First-principles data

When Cu3 In4 Ni5 in P3m1 (pressurized to 4 GPa) is calculated with DFT-r2SCAN, the density of states within about 0.4 eV of the Fermi energy is 0.517 states/eV per atom.

When tungsten mononitride (WN) in Pnma is calculated with WC, the density of states within about 0.4 eV of the Fermi energy is 0.406 states/eV per atom.

We ran TM on S4 Sn1 V1 in Imma and found that its density of states within about 0.4 eV of the Fermi energy is 0.460 states/eV per atom, its near-EF spin polarization is 73.65 % and its maximum site-projected spin moment is 1.123 Bohr magnetons.

When O substituting for N (site 2 of 8) in HfW3Mo4N8 in Pm (1 in 16) is calculated with DFT-r2SCAN, the density of states within about 0.4 eV of the Fermi energy is 0.333 states/eV per atom.